Calculations on AlMo3 (P4/mmm) with PBEsol (remark: doubtful) yield a DOS within ~0.2 eV of EF of 0.871 states/eV per atom and a ⟨vF⟩ of 3.299 10⁵ m/s.
Calculations on a nanosheet of NbS2 (two monolayers stacked with a 180° twist, sulfur above sulfur) with vdW-DF-cx yield a DOS within ~0.2 eV of EF of 0.840 states/eV per atom.